Computed values

1. Hf3CuBi (space group C2/m): r2SCAN density of states at the Fermi level 0.75 per eV per atom
2. Y3Zn4Al7 (space group C2/m): r2SCAN single-crystal elastic constant C11 165 GPa, single-crystal elastic constant C12 42.9 GPa, single-crystal elastic constant C13 37.3 GPa, single-crystal elastic constant C22 160 GPa, single-crystal elastic constant C23 63.1 GPa, single-crystal elastic constant C33 162 GPa
3. YAlSi2O7 (space group C2): r2SCAN ⟨d⟩ from the Y site to its 6 NNs 2.298 angstrom
4. YAsO4 (space group P21/c): r2SCAN energy separation between the two highest valence bands 0.00 eV
5. Nb3VS6 (space group P6322): r2SCAN single-axis rms displacement u_rms (Nb, 298 K) 0.057 angstrom, single-axis rms displacement u_rms (V, 298 K) 0.066 angstrom, single-axis rms displacement u_rms (S, 298 K) 0.067 angstrom
6. Ba2AuN (space group R-3m): HSE06 lattice constant a 4.066 angstrom, lattice parameter c 23.98 angstrom, volumetric mass density 7.048 g/cm^3, mean NN distance 2.940 angstrom
7. InAl3B2P6 (space group P1): HSE06 computed width of the largest electronic gap close to EF 1.262 eV, computed HOMO-LUMO energy gap ΔEHL 1.262 eV
8. Hf5Co4Pt (space group P4/mmm): r2SCAN plasma energy ħω_p 3.56 eV, RMS Fermi velocity 3.69 ×10⁵ m/s, product of electrical resistivity ρ and carrier mean free path λ 16.4 ×10⁻¹⁶ Ω m², smallest intraband plasma frequency 1.18 eV, maximum plasma energy ħω_p 4.28 eV, product of bulk resistivity and mean free path (ρ0λ) along the optimal axis 11.5 ×10⁻¹⁶ Ω m²
9. Ag2HgGeTe4 (space group I-4): r2SCAN volumetric mass density 6.42 g/cm^3, ΔE vs. competing phases -10 meV atom⁻¹, cohesion energy 2.52 eV per atom
10. Rb3CdPu2O9 (space group Cm): HSE06 computed bandgap energy 2.4 eV
11. YAtCl2 (space group C2/m): r²SCAN+rVV10 conduction-band effective mass at 2° from [101] 0.70 m_0, b-axis electron effective mass 0.79 m_0, conduction-band effective mass at 4° from [10−1] 2.2 m_0
12. Sn4BiSb (space group Pmmm): r²SCAN+rVV10 unscreened free-carrier plasma energy ħω_p 9.27 eV, smallest eigenvalue of the unscreened plasma frequency tensor 8.93 eV, ħω of the lowest plasmon 14.04 eV, negative of the ratio of the real to the imaginary part of the permittivity at 633 nm 1.2, solar-weighted absorptance of an optically thick sample 13 %, T_vis of a 10 nm film 13 %
13. YZrF6 (space group Fm-3m), +1% uniaxial strain along [110]: LDA computed bandgap energy 0.0 eV
14. Ca2TiReO6 (space group P21/m): r²SCAN+U mean Bader atomic volume of calcium 11.3 Å^3, mean Bader atomic volume of titanium 6.8 Å^3, mean Bader atomic volume of rhenium 11.0 Å^3, mean Bader atomic volume of oxygen 12.3 Å^3
15. Ge3SeS2 (space group P21/m): r²SCAN + SOC (remark: The undoped crystal's own electrons and holes change the coefficient by 10 μV/K or more up to 10¹⁸ per cm³ at 600 K and up to 10¹⁹ at 900 K, and the second set's often at heavier doping and lower temperature too. Those values, of which some even have their sign reversed, hang on the gap, and on giving electrons and holes the same relaxation time. r2SCAN usually makes a gap too narrow. HSE06 gives these bands a gap of 0.88 eV) intrinsic electrical conductivity in the most conductive direction divided by the relaxation time at 300 K 2.4e-05 ×10¹⁸ per Ω m s, intrinsic electrical conductivity in the most conductive direction divided by the relaxation time at 600 K 0.022 ×10¹⁸ per Ω m s, intrinsic electrical conductivity in the most conductive direction divided by the relaxation time at 900 K 0.27 ×10¹⁸ per Ω m s, σ/τ (no doping, second principal direction, T = 300 K) 1.8e-05 ×10¹⁸ per Ω m s, σ/τ (no doping, second principal direction, T = 600 K) 0.020 ×10¹⁸ per Ω m s, σ/τ (no doping, second principal direction, T = 900 K) 0.26 ×10¹⁸ per Ω m s
16. Hf(0001)–Ta-terminated Ta2B(001) (CuAl2 type) interface: r²SCAN+rVV10 ideal work of separation 4.20 J m-2, effective work of adhesion min(W_sep, 2γ_metal) 4.20 J m-2, angle of contact 20 °, equilibrium interfacial distance d0 2.51 angstrom
17. VFe2Pd (space group P4/mmm): r2SCAN magnetic moment at the V site -2.10 Bohr magnetons, magnetic moment at the Fe site 2.73 Bohr magnetons, magnetic moment at the Pd site 0.04 Bohr magnetons
18. WRuP (space group Pnma): r2SCAN (remark: with spin-orbit coupling) ΔE vs. competing phases 75 meV atom⁻¹
19. Ti8TaNb6 (space group R-3): r2SCAN single-crystal elastic constant C11 161 GPa, single-crystal elastic constant C12 125 GPa, single-crystal elastic constant C13 110 GPa, single-crystal elastic constant C33 148 GPa, single-crystal elastic constant C44 20.6 GPa, single-crystal elastic constant C14 2.8 GPa
20. CuInCr4S8 (space group R3m): r2SCAN NN Cu–S separation 2.29 angstrom, NN Cr–S separation 2.32 angstrom, NN In–S separation 2.54 angstrom
21. BaMgTe2O7 (space group Ama2): r²SCAN+rVV10 bulk modulus K 89 GPa
22. Zn2GeAs4 (space group Pnma), temp. 300 K: r2SCAN median heat-carrier MFP 96 nm, median vg of heat-carrying phonons 2.2 km/s, τ_median of heat-conducting phonons 42 ps
23. Ag2Sn (space group I4/mmm): r2SCAN spectral position of the reflectivity minimum 600 nm, reflectivity at the dip wavelength 61 %
24. Fr2CuAgTiSe4 (space group C222): PBEsol lowest Γ-point phonon frequency excluding acoustic modes (imaginary reported as negative) 24.84 1/cm, average ε∞ 6.176, long-wavelength index of refraction (isotropic average) 2.485
25. NaPbLaIr6B7N7Te12 (space group P3): r²SCAN+rVV10 interlayer sliding barrier 0.66 meV Å⁻²
26. BaAuBi (space group I41md): r²SCAN+rVV10 CIELAB lightness L* 73, a* 9, b* coordinate in CIELAB colour space 4, colour coordinate C* (CIELAB) 10
27. Sc4PtAgAu2 (space group R-3m): r2SCAN mean Bader atomic volume of scandium 11.0 Å^3, mean Bader atomic volume of platinum 29.0 Å^3, mean Bader atomic volume of silver 23.6 Å^3, mean Bader atomic volume of gold 28.0 Å^3
28. Cd3BeSe4 (space group R3m): r2SCAN lowest Γ-point phonon frequency excluding acoustic modes (imaginary reported as negative) 26.57 1/cm
29. Sr5Sc2Nb3Te5 (space group I4/mmm): PBEsol magnetic moment per atom 0.0 μB per atom
30. chalcopyrite ZnSiAs2: r2SCAN average static dielectric constant 12.6, average polar optical phonon (POP) energy 37 meV, mean phonon energy 27 meV
31. ZnBeS2 (space group I-42d): r2SCAN 3d-projected electron count per Zn site in the occupied bands 10, DOS-weighted average of E − E_VBM over occupied Zn 3d states -6.05 eV, 3p-projected electron count per S site in the occupied bands 4.9, DOS-weighted average of E − E_VBM over occupied S 3p states -2.63 eV
32. Cs2RbMn2Br7 (space group I4/mmm): r²SCAN+U+rVV10 magnitude of the Rb quadrupole coupling constant 1.15 MHz, position of the highest-frequency peak in the rubidium NQR spectrum 0.573 MHz, electric field gradient Vzz at Mn -1.08 ×10²¹ V/m², EFG asymmetry parameter η at the Mn site 0.00, magnitude of the Mn quadrupole coupling constant 8.65 MHz, position of the highest-frequency peak in the manganese NQR spectrum 2.60 MHz